Computed values

La4Mn5Si4O22 (C2/m); r²SCAN+U; mean Bader basin volume (La) 17.9 Å³; mean Bader basin volume (Mn) 7.8 Å³; mean Bader basin volume (Si) 2.8 Å³; mean Bader basin volume (O) 13.5 Å³
K2Hg(SeO3)2 (R-3m, #166); r²SCAN; mean Bader basin volume (K) 19.1 Å³; mean Bader basin volume (Hg) 18.3 Å³; mean Bader basin volume (Se) 15.8 Å³; mean Bader basin volume (O) 15.6 Å³
NaPbCrCl6 (P-31c); r²SCAN+U+rVV10; mean Bader basin volume (Na) 9.7 Å³; mean Bader basin volume (Pb) 24.5 Å³; mean Bader basin volume (Cr) 9.2 Å³; mean Bader basin volume (Cl) 30.6 Å³
CaTe (calcium telluride) (Pm-3m, #221); r²SCAN+rVV10; mean Bader basin volume (Ca) 15.3 Å³; mean Bader basin volume (Te) 43.9 Å³
calcium iridium germanide (CaIr2Ge2) (I4/mmm, #139); r²SCAN; mean Bader basin volume (Ca) 13.2 Å³; mean Bader basin volume (Ir) 21.6 Å³; mean Bader basin volume (Ge) 16.6 Å³
zirconium ruthenium germanide (Zr6RuGe2) (P-62m, #189); r²SCAN; mean Bader basin volume (Zr) 17.2 Å³; mean Bader basin volume (Ru) 25.9 Å³; mean Bader basin volume (Ge) 25.7 Å³
V-Pt-Ga compound VPt9Ga2 (P4/mmm, #123); r²SCAN; mean Bader basin volume (V) 8.9 Å³; mean Bader basin volume (Pt) 16.5 Å³; mean Bader basin volume (Ga) 10.4 Å³
Nb-Pt-Ga compound Nb12PtGa3 (Pmmm, #47); r²SCAN; mean Bader basin volume (Nb) 16.6 Å³; mean Bader basin volume (Pt) 22.8 Å³; mean Bader basin volume (Ga) 17.8 Å³
SrNbO2N (Ima2); r²SCAN; mean Bader basin volume (Sr) 16.0 Å³; mean Bader basin volume (Nb) 9.3 Å³; mean Bader basin volume (O) 13.2 Å³; mean Bader basin volume (N) 14.2 Å³
NaFe(SO4)F (C2/c); r²SCAN+U; mean Bader basin volume (Na) 8.7 Å³; mean Bader basin volume (Fe) 9.6 Å³; mean Bader basin volume (S) 3.5 Å³; mean Bader basin volume (O) 15.2 Å³; mean Bader basin volume (F) 13.2 Å³
niobium palladium sulfide (Nb2PdS6) (C2/m, #12); r²SCAN+rVV10; mean Bader basin volume (Pd) 17.1 Å³; mean Bader basin volume (Nb) 11.7 Å³; mean Bader basin volume (S) 22.4 Å³
calcium tin selenide (CaSn4Se6) (P1, #1); r²SCAN+rVV10; mean Bader basin volume (Ca) 14.5 Å³; mean Bader basin volume (Sn) 24.0 Å³; mean Bader basin volume (Se) 33.7 Å³